Simulation summary

O4SiV2 in Pmma
functional: r²SCAN
unit cell volume (56 atoms): 566.2 Å³

Mn2N8Si5 in P21
functional: r²SCAN
unit cell volume (Z = 2): 353.1 Å³
volume per atom: 11.77 Å³

SrPbTi2O6 in I-42m
functional: GGA-PBEsol
unit cell volume: 239.0 Å³
number of atoms in the cell: 20

Al4CdIn2La in P4/mmm
functional: mBEEF
unit cell volume: 184.3 Å³
number of formula units Z: 1

As3IrLa2Rh4 in P-4m2
functional: GGA-PBEsol
unit cell volume: 182.0 Å³
number of formula units Z: 1

Al7Ni12 in R-3
functional: r²SCAN
unit cell volume (hexagonal axes, Z = 3): 649.8 Å³

Li3NbO4 (trilithium niobate) in P-1
functional: r²SCAN+rVV10
unit cell volume: 169.9 Å³
number of formula units Z: 2
volume per atom: 10.62 Å³

fcc Fe in Fm-3m
functional: PET-OMat-S (machine-learned potential)
remark: not the ground state
unit cell volume (4 atoms): 41.32 Å³
volume per atom: 10.33 Å³